formula & space group & theory & result \\
\hline
Al$_{5}$N$_{2}$Sb$_{3}$ & Imm2, orthorhombic & PBEsol & unit cell volume 386.7 Å³; number of atoms in the cell 20 \\
Cu$_{4}$Ag$_{2}$Ni & I4mm, tetragonal & PBEsol & unit cell volume (Z = 2) 177.4 Å³ \\
ThCdSe$_{3}$ & Cmcm, orthorhombic & r2SCAN & volume of the unit cell 518.2 Å³; number of atoms in the cell 20 \\
NbLaF$_{7}$ & P2$_{1}$/c, monoclinic & r2SCAN+rVV10 & volume of the unit cell 487.1 Å³; number of formula units Z 4; volume per atom 13.53 Å³ \\
SnCuNi$_{3}$Ca$_{2}$Si & P3m1, trigonal & r2SCAN & cell volume (Z = 1) 148.5 Å³ \\
TiPbO$_{4}$ & I4$_{1}$md, tetragonal & r2SCAN & cell volume 291.6 Å³; number of formula units Z 4 \\
Y3BiO7 & Cmcm & r2SCAN & unit cell volume (Z = 4) 608.1 Å³ \\
C$_{6}$H$_{6}$BFO$_{2}$ & P2$_{1}$/c, monoclinic & HSE06+D3 & cell volume V (64 atoms) 615.5 Å³ \\
Cu2ZrF8 & I422 & HSE06 & unit cell volume 295.6 Å³; number of formula units Z 2 \\
BaLiP & P-6m2, hexagonal & PW91 & volume of the conventional unit cell (3 atoms) 76.17 Å³ \\
Ru$_{4}$LaSb$_{12}$ & Im-3, cubic & PET-OMat-S (machine-learned potential) & volume of the conventional unit cell 826.7 Å³; number of atoms in the cell 34 \\
AuCsO$_{2}$ & Cmcm, orthorhombic & r2SCAN & unit cell volume 394.7 Å³; number of atoms in the cell 16 \\
D022 TaNi3 & I4/mmm & OFR2 & cell volume (Z = 2) 95.43 Å³ \\
Ni$_{3}$Mg$_{2}$Ge$_{2}$ & Pmma, orthorhombic & r2SCAN & unit cell volume 207.2 Å³; number of atoms in the cell 14; volume per atom 14.80 Å³ \\
TcCsF$_{6}$ & R-3m, rhombohedral & LDA & unit cell volume (hexagonal axes, Z = 3) 371.1 Å³ \\
SnHgAg$_{2}$S$_{3}$Te & Cm, monoclinic & PBEsol & unit cell volume 412.6 Å³; number of atoms in the cell 16 \\
TaHf$_{3}$S$_{2}$Se$_{6}$ & P2/m, monoclinic & LDA & volume of the conventional unit cell (Z = 1) 264.7 Å³ \\
NaRhZn2P & P4/nmm & r2SCAN+rVV10 & unit cell volume 162.4 Å³; number of formula units Z 2; volume per atom 16.24 Å³ \\
dolomite-type MgSnB$_{2}$O$_{6}$ & - & r2SCAN+rVV10 & volume of the unit cell (hexagonal axes) 285.0 Å³; number of formula units Z 3 \\
KLuSTe & R3m & PBE & unit-cell volume (hexagonal axes) 355.8 Å³; number of atoms in the cell 12; volume per atom 29.65 Å³ \\
ZrHfN$_{2}$ & P-3m1, trigonal & LAK & conventional cell volume (8 atoms) 96.72 Å³ \\
CeBaLiSe$_{3}$ & Cmcm, orthorhombic & r2SCAN+rVV10 & unit-cell volume 671.0 Å³; number of atoms in the cell 24 \\
wurtzite MgS & - & PET-OMat-S (machine-learned potential) & conventional cell volume 92.31 Å³; number of formula units Z 2 \\
NaInZrTeSe6 & C2 & r2SCAN+rVV10 & volume of the unit cell 550.6 Å³; number of atoms in the cell 20 \\
Hg$_{2}$Na & P6/mmm, hexagonal & PBEsol & unit-cell volume (Z = 1) 70.05 Å³ \\
ScCuBe$_{2}$Te$_{4}$ & I-42m, tetragonal & PBEsol & unit cell volume 410.3 Å³; number of formula units Z 2; volume per atom 25.65 Å³ \\
Cu$_{8}$PtNi$_{3}$Co$_{2}$ & C2, monoclinic & PBEsol & unit cell volume 316.5 Å³; number of formula units Z 2 \\
MgCu$_{8}$Sr$_{7}$O$_{16}$ & I-4m2, tetragonal & r2SCAN+U & conventional cell volume 825.0 Å³; number of atoms in the cell 64 \\
body-centered tetragonal ZnO & - & PBEsol & unit cell volume 99.27 Å³; number of atoms in the cell 8 \\
InSb$_{2}$O$_{4}$Br & P4/mmm, tetragonal & PBEsol & cell volume 124.0 Å³; number of atoms in the cell 8; volume per atom 15.50 Å³ \\
Hf$_{4}$C$_{3}$ & Fmmm, orthorhombic & PBE & conventional cell volume (Z = 4) 399.0 Å³ \\
Hf2TiSe4Te2 & C2/m & rVV10 & volume of the conventional unit cell 482.8 Å³; number of formula units Z 2 \\